DFT results

1. HfS2Se2V (Pm): rVV10 (remark: another spin order may be lower) net moment 1.06 μB/formula unit
2. Cl9Mn2PbTl3 (P-3m1): r²SCAN+U+rVV10 net moment 0.00 μB/formula unit
3. Ge6Rh7Sc4 (Im-3m): r2SCAN meta-GGA net moment 0.00 μB/formula unit
4. C2IrU2 (I4/mmm): r2SCAN meta-GGA net moment 2.7 μB/formula unit
5. AsCsO3Sr (P213): r2SCAN meta-GGA net moment 0.00 μB/formula unit
6. GaTi2SiN5 (P21/c): r2SCAN meta-GGA net moment 0.00 μB/formula unit
7. CF5FeO3Sr2 (P21/c): r²SCAN+U net moment 0.00 μB/formula unit
8. IrMgO6Ti (P42nm): r²SCAN+U net moment 0.00 μB/formula unit